Computed values

CaCuN in P4₂/mmc, missing Ca atom by r2SCAN with HSE06 band edges (remark: further charges may be stable) => transition level ε(−1/−2) measured from the VBM 0.15 eV, transition level ε(−1/−2) measured down from the CBM 1.23 eV